Computed values

When MgCdCo₄O₆ (Cm, no. 8) is calculated with PBE (remark: not the ground state), the conventional cell volume is 303.8 Å³ and the number of formula units Z is 2.
When Mg₂Zn₂SiGeO₈ (Imm2, no. 44) is calculated with SevenNet-0 (machine-learned potential), the conventional cell volume (28 atoms) is 286.1 Å³ and the volume per atom is 10.22 Å³.
When PbTe₂ (I4/mcm, no. 140) is calculated with LAK, the conventional cell volume is 438.9 Å³ and the number of formula units Z is 4.
We ran r²SCAN on BaCu₄As₂ (R3̄m, no. 166) and found that its conventional cell volume (hexagonal axes, Z = 3) is 375.5 Å³.